Calculated properties

monoclinic Cs2CO3 (P2_1/c) was studied in hybrid DFT (HSE06), where its volume of the unit cell equals 530.9 Å³, its number of formula units Z equals 4 and its volume per atom equals 22.12 Å³. Within DFT (PBEsol), tetragonal Au2CdSiSe4 (I-42m) is found to have a conventional cell volume of 397.1 Å³ and a number of atoms in the cell of 16. Within DFT (r2SCAN), Sc2TiPd3 (Cmmm) is found to have a unit cell volume of 207.8 Å³, a number of atoms in the cell of 12 and a volume per atom of 17.31 Å³. CaLa3Co3C3 (Imm2) was studied in DFT (r2SCAN), where its cell volume V (Z = 2) equals 409.2 Å³ and its volume per atom equals 20.46 Å³. Within DFT (PBEsol), tetragonal BaCu2BP (I4mm) is found to have a volume of the conventional unit cell (Z = 2) of 170.6 Å³. Within DFT (LDA), tetragonal ScInN2 (P-4m2) is found to have a unit cell volume of 58.08 Å³, a number of formula units Z of 1 and a volume per atom of 14.52 Å³. Within r²SCAN0, Li2MoO3(TeO3) (P21/c) is found to have a volume of the unit cell (40 atoms) of 479.6 Å³. InGa3Te4 (I-42m) was studied in DFT (r2SCAN), where its cell volume V (16 atoms) equals 478.0 Å³.